Calculated properties

bismuth scandium oxide BiScO4 (P2/c) / DFT-HSE06 / cell volume V (Z = 2): 150.0 Å³
beta-aluminum telluride / r²SCAN+rVV10 / cell volume V: 1334 Å³ / number of formula units Z: 8
rubidium antimonide RbSb (P21/c) / DFT-PBEsol / cell volume V: 659.0 Å³ / number of formula units Z: 8
CoGaSn intermetallic (R-3m) / DFT-r2SCAN / cell volume V (hexagonal axes): 305.8 Å³ / number of formula units Z: 6 / volume per atom: 16.99 Å³
galena (lead sulfide) (Fm-3m) / DFT-r2SCAN / cell volume V (Z = 4): 211.8 Å³ / volume per atom: 26.48 Å³
cadmium beryllium rhodium telluride Cd31Be8RhTe40 (P1) / r²SCAN+rVV10 / cell volume V: 2519 Å³ / number of atoms in the cell: 80
niobium tungsten oxide NbWO5 (P-1) / r²SCAN+U / cell volume V: 167.4 Å³ / number of formula units Z: 2
potassium niobium selenide KNbSe3 (R-3) / DFT-PBEsol / cell volume V (hexagonal axes): 838.8 Å³ / number of atoms in the cell: 30
NbW intermetallic (Pm-3m) / DFT-PBEsol / cell volume V: 32.97 Å³ / number of atoms in the cell: 2
BiCrBPTe6 (Pca21) / r²SCAN+rVV10 / cell volume V: 1039 Å³ / number of formula units Z: 4
ScAlN2 (R3m) / PET-OMat-S (machine-learned potential) / cell volume V (hexagonal axes): 151.9 Å³ / number of formula units Z: 3
Ca4AuSnN2 (Amm2) / PET-MAD-S 1.6 (machine-learned potential) / cell volume V (Z = 2): 336.3 Å³ / volume per atom: 21.02 Å³
Na2TlPBr6 (R-3) / optPBE-vdW / cell volume V (hexagonal axes): 996.4 Å³ / number of formula units Z: 3
zirconium chromium nitride Zr4CrN5 (R-3m) / DFT-r2SCAN / cell volume V (hexagonal axes, 30 atoms): 342.8 Å³ / volume per atom: 11.43 Å³
K2Be2AsSb (P-6m2) / DFT-PBEsol / cell volume V: 148.7 Å³ / number of formula units Z: 1 / volume per atom: 24.78 Å³
HgBrI (Cmc21) / DFT (LDA) / cell volume V (12 atoms): 383.5 Å³